Hf3MoN3 (space group R3m) (at 3 GPa) was studied in PBEsol+DMFT, where its electronic heat capacity coefficient γ equals 12.404 mJ/(mol K²).